First-principles data

Compound & Space group & Theory & Hull distance [meV per atom] & Cohesive energy [eV atom⁻¹] & Density of states at the Fermi energy [per eV per atom] & Bare Sommerfeld coefficient [mJ/(mol K²)] & Calculated density [g/cm³] & Energy of formation including the spin-orbit interaction [eV atom⁻¹] \\
\hline
SnZr6Sb & Amm2 & r²SCAN & 55 & 5.44 & 0.67 & 12.64 & 7.35 & -0.444 \\